[r²SCAN] ZrMoP [P-62m]: directionally averaged linear thermal expansion coefficient α_L at 100 K = 3.5 ×10⁻⁶ K⁻¹, directionally averaged linear thermal expansion coefficient α_L at 200 K = 6.0 ×10⁻⁶ K⁻¹, directionally averaged linear thermal expansion coefficient α_L at 300 K = 6.8 ×10⁻⁶ K⁻¹, directionally averaged linear thermal expansion coefficient α_L at 400 K = 7.2 ×10⁻⁶ K⁻¹, directionally averaged linear thermal expansion coefficient α_L at 500 K = 7.4 ×10⁻⁶ K⁻¹, directionally averaged linear thermal expansion coefficient α_L at 700 K = 7.5 ×10⁻⁶ K⁻¹
[r²SCAN] isoferroplatinum (FePt3): directionally averaged linear thermal expansion coefficient α_L at 100 K = 7.4 ×10⁻⁶ K⁻¹, directionally averaged linear thermal expansion coefficient α_L at 200 K = 9.4 ×10⁻⁶ K⁻¹, directionally averaged linear thermal expansion coefficient α_L at 300 K = 9.9 ×10⁻⁶ K⁻¹, directionally averaged linear thermal expansion coefficient α_L at 400 K = 10.1 ×10⁻⁶ K⁻¹, directionally averaged linear thermal expansion coefficient α_L at 500 K = 10.2 ×10⁻⁶ K⁻¹, directionally averaged linear thermal expansion coefficient α_L at 700 K = 10.3 ×10⁻⁶ K⁻¹
[r²SCAN] TbMn2Si2 [I4/mmm]: directionally averaged linear thermal expansion coefficient α_L at 1000 K = 12.7 ×10⁻⁶ K⁻¹
[r²SCAN] apatite-type Sr10(PO4)6S: directionally averaged linear thermal expansion coefficient α_L at 1000 K = 13.2 ×10⁻⁶ K⁻¹, directionally averaged linear thermal expansion coefficient α_L at 1300 K = 13.3 ×10⁻⁶ K⁻¹
[r²SCAN] divanadium carbide [P-3m1]: directionally averaged linear thermal expansion coefficient α_L at 1000 K = 7.1 ×10⁻⁶ K⁻¹, directionally averaged linear thermal expansion coefficient α_L at 1300 K = 7.3 ×10⁻⁶ K⁻¹
[r²SCAN] alpha-quartz germanium oxide [P3121]: directionally averaged linear thermal expansion coefficient α_L at 100 K = 3.9 ×10⁻⁶ K⁻¹, directionally averaged linear thermal expansion coefficient α_L at 200 K = 6.7 ×10⁻⁶ K⁻¹, directionally averaged linear thermal expansion coefficient α_L at 300 K = 8.4 ×10⁻⁶ K⁻¹, directionally averaged linear thermal expansion coefficient α_L at 400 K = 9.2 ×10⁻⁶ K⁻¹, directionally averaged linear thermal expansion coefficient α_L at 500 K = 9.7 ×10⁻⁶ K⁻¹, directionally averaged linear thermal expansion coefficient α_L at 700 K = 10.2 ×10⁻⁶ K⁻¹ [experiment: GeO2 (amorphous): linear thermal expansion coefficient = 6.93 10⁻⁶/K]
[r²SCAN] Ga8As7N [F-43m]: directionally averaged linear thermal expansion coefficient α_L at 100 K = 3.3 ×10⁻⁶ K⁻¹, directionally averaged linear thermal expansion coefficient α_L at 200 K = 6.3 ×10⁻⁶ K⁻¹, directionally averaged linear thermal expansion coefficient α_L at 300 K = 7.2 ×10⁻⁶ K⁻¹, directionally averaged linear thermal expansion coefficient α_L at 400 K = 7.6 ×10⁻⁶ K⁻¹, directionally averaged linear thermal expansion coefficient α_L at 500 K = 7.8 ×10⁻⁶ K⁻¹, directionally averaged linear thermal expansion coefficient α_L at 700 K = 8.0 ×10⁻⁶ K⁻¹
[r2SCAN+rVV10] ordered AlSb0.5As0.5 [I-42d]: directionally averaged linear thermal expansion coefficient α_L at 1000 K = 5.5 ×10⁻⁶ K⁻¹, directionally averaged linear thermal expansion coefficient α_L at 1300 K = 5.5 ×10⁻⁶ K⁻¹